Calculated properties

CaPd5In7 (Imm2) | r2SCAN | density of states at the Fermi level 0.40 per eV per atom
CaCoP (P213) | r2SCAN | density of states at the Fermi level 0.27 per eV per atom